CoNi3B2 (Fmm2) by PET-OMat-S (machine-learned potential) => cell volume V 208.5 Å³, number of atoms in the cell 24
FeZrO4 (P2/c) by r2SCAN+U => cell volume V 125.9 Å³, number of atoms in the cell 12
Mg2NiPd (Fm-3m) by PET-OMat-S (machine-learned potential) => cell volume V (16 atoms) 242.1 Å³
CdZn3SeTe3 (Amm2) by GGA-PBEsol => cell volume V 448.0 Å³, number of formula units Z 2